Compound, Case, Functional, Splitting of the conduction edge between the spins by G0W0 from r2SCAN [eV], Splitting of the valence edge between the spins by G0W0 from r2SCAN [eV]
calcite-type VBO3, start: r²SCAN, G0W0@r²SCAN, 1.33, 2.98